Computed values

When HgZn3S4 [Cm] is calculated with r²SCAN, the softest optical mode frequency at q = 0 (negative if unstable) is 30.82 1/cm. When ordered Hf0.75Zr0.25Se2 [P2/m, #10] is calculated with r²SCAN, the softest optical mode frequency at q = 0 (negative if unstable) is 48.59 1/cm, the lattice thermal conductivity at 300 K, averaged over x, y and z is 2.590 W m⁻¹ K⁻¹ and the Tr(κL)/3 at 300 K with zero isotopic mass variance is 2.616 W m⁻¹ K⁻¹. We ran r²SCAN on KB2AsO6 [R-3, #148] and found that its softest optical mode frequency at q = 0 (negative if unstable) is 122.9 1/cm, its ε∞ (isotropic average) is 2.818, its direction-averaged n(0) is 1.679 and its ne − no is -0.197. We ran GGA-PBEsol on RbNbO3 [R3m, #160] (lattice parameters set to KNbO3 values) and found that its softest optical mode frequency at q = 0 (negative if unstable) is 165.7 1/cm, its ε∞ (isotropic average) is 5.758, its direction-averaged n(0) is 2.400 and its ne − no is -0.086. We ran EAM (force field) on Ta7Mo [P4/mmm, #123] and found that its softest optical mode frequency at q = 0 (negative if unstable) is 80.92 1/cm. When Lu3AgGa2 [P4/mmm] is calculated with PET-OMat-S (machine-learned potential) (remark: doubtful: it relaxed to a cell whose proportions differ from the given one's by over 8%), the softest optical mode frequency at q = 0 (negative if unstable) is 59.21 1/cm. When AuAg3 [I4/mmm, #139] (-3% biaxial (001) strain at constant perpendicular cell length) is calculated with GGA-PBEsol, the softest optical mode frequency at q = 0 (negative if unstable) is 113.0 1/cm. We ran r²SCAN on PtPdSi4 [P4/mmm] (at 10 GPa) and found that its softest optical mode frequency at q = 0 (negative if unstable) is 84.60 1/cm.